{"formula": "AgGa2AsTe2", "sg": "I-4m2", "xc": "DFT-r2SCAN", "unit cell volume (Z = 2) [Å³]": 334.6}
{"formula": "PbPdTi", "sg": "F4̄3m, cubic", "xc": "EAM (force field)", "unit-cell volume (Z = 4) [Å³]": 283.8, "volume per atom [Å³]": 23.65}
{"formula": "ReNb₂", "sg": "Fmmm, orthorhombic", "xc": "DFT-PBEsol", "unit-cell volume (Z = 4) [Å³]": 196.2}
{"formula": "MgZnO2", "sg": "P3m1", "xc": "MACE-MPA-0+D3(BJ) (machine-learned potential)", "unit-cell volume [Å³]": 47.92, "number of formula units Z": 1}